Within r²SCAN, the BCLuNi(112) surface [#129] (nonmagnetic calculation) is found to have a specific surface energy of 2.2 J/m2.